DFT results

compound & symmetry & method & result \\
\hline
wurtzite GaN & P6$_{3}$mc, hexagonal & PBE+D3 & cell volume 46.78 Å³; number of formula units Z 2 \\
tetragonal SrCu$_{2}$P$_{2}$ & I4/mmm, tetragonal & PBEsol & unit-cell volume 161.7 Å³; number of formula units Z 2 \\
Cs2Rb2CdSb2 & R-3m & r2SCAN+rVV10 & unit-cell volume (hexagonal axes, 21 atoms) 1086 Å³; volume per atom 51.73 Å³ \\
hexagonal CaPd$_{5}$ & P6/mmm, hexagonal & PBEsol & unit cell volume (6 atoms) 104.9 Å³; volume per atom 17.48 Å³ \\